Computed values

PET-OMat-S (machine-learned potential) run on HfZrS4 [P21/c] finished: volume of the unit cell (12 atoms) = 270.5 Å³
r2SCAN+rVV10 run on SrSi2B2O8 [P-1] finished: cell volume = 235.3 Å³, number of atoms in the cell = 26
PET-MAD-S 1.6 (machine-learned potential) run on Be2Ti [P6/mmm] finished: volume of the conventional unit cell = 34.34 Å³, number of formula units Z = 1
DFT-PBE run on Ba6Nb2O11 [P1] finished: unit cell volume (19 atoms) = 351.3 Å³, volume per atom = 18.49 Å³
r2SCAN+rVV10 run on MgC [P21/m] finished: volume of the unit cell = 1233 Å³, number of formula units Z = 40
PET-MAD-S 1.6 (machine-learned potential) run on BaCaMg4Sb4 [Cmme] finished: unit cell volume (40 atoms) = 1174 Å³
PET-OMat-S (machine-learned potential) run on BeZnS2 [P-4m2] finished: cell volume V = 68.77 Å³, number of atoms in the cell = 4
DFT-PBEsol run on NaZn2 [P6/mmm] finished: conventional cell volume (3 atoms) = 53.76 Å³
DFT-r2SCAN run on Ca3ScO3N [P4/mmm] finished: unit cell volume (Z = 1) = 104.9 Å³
DFT-PBEsol run on SrCaNCl [R3m] finished: cell volume V (hexagonal axes) = 244.0 Å³, number of formula units Z = 3
DFT-r2SCAN run on Ti5NbC3 [C2/m] finished: cell volume = 479.9 Å³, number of atoms in the cell = 36
DFT-r2SCAN run on Ca3Cu2Al2 [Pbcm] finished: unit cell volume (Z = 4) = 640.9 Å³, volume per atom = 22.89 Å³
DFT-r2SCAN run on Cs2AgGdBr6 [Fm-3m] finished: cell volume V = 1448 Å³, number of formula units Z = 4
AM05 run on 9R-zinc sulfide [R3m] finished: unit-cell volume (hexagonal axes, Z = 9) = 349.0 Å³, volume per atom = 19.39 Å³
DFT-r2SCAN run on Sc2HfFe6 [Imma] finished: unit cell volume = 522.4 Å³, number of atoms in the cell = 36
DFT-HSE06 run on WIr5Al4 [P4/mmm] finished: volume of the unit cell = 135.4 Å³, number of formula units Z = 1
DFT (LDA) run on Ba4Ga4SnSe12 [P-421c] finished: unit cell volume (42 atoms) = 1145 Å³
DFT-r2SCAN run on Hf6N5 [C2/m] finished: cell volume V (Z = 2) = 277.4 Å³
DFT-HSE06 run on LiSbO3 (lithium antimonate) [R-3c] finished: unit cell volume (hexagonal axes) = 309.6 Å³, number of formula units Z = 6
DFT-HSE06 run on Ba4MgTe5 [R-3m] finished: unit cell volume (hexagonal axes) = 1192 Å³, number of formula units Z = 3
PET-OMAD-S (machine-learned potential) run on MoZrTiN3 [I4mm] finished: conventional cell volume (Z = 2) = 124.8 Å³, volume per atom = 10.40 Å³
DFT-r2SCAN run on La3Mg2Ge4 [C2/m] finished: volume of the unit cell (18 atoms) = 442.3 Å³
r2SCAN+rVV10 run on Sr2Pd2Sb [C2/c] finished: unit cell volume = 493.8 Å³, number of formula units Z = 4, volume per atom = 24.69 Å³
DFT-PBE run on Nb2Si2Ge3C [Fmm2] finished: cell volume V = 568.0 Å³, number of atoms in the cell = 32, volume per atom = 17.75 Å³
rVV10 run on ZrTi4S10 [P-3m1] finished: volume of the unit cell = 303.9 Å³, number of formula units Z = 1
DFT-r2SCAN run on MnNbPt2 [P4/mmm] finished: unit-cell volume (Z = 1) = 60.89 Å³
DFT-PBEsol run on Cu2MgHfO4 [P-3m1] finished: unit-cell volume (8 atoms) = 101.9 Å³
r2SCAN+rVV10 run on C12H7N3OS [Cc] finished: unit cell volume (Z = 4) = 1052 Å³
PET-OMAD-S (machine-learned potential) run on Ba3SrS4 [Pm-3m] finished: cell volume (8 atoms) = 245.8 Å³, volume per atom = 30.72 Å³
r2SCAN+rVV10 run on TiVSe4 [P2/m] finished: unit cell volume (6 atoms) = 127.0 Å³
DFT-HSE06 run on Pb2TeS [R-3m] finished: cell volume V (hexagonal axes, 12 atoms) = 364.6 Å³
HISS run on Cu2InAlSe2S2 [P1] finished: unit cell volume = 171.3 Å³, number of formula units Z = 1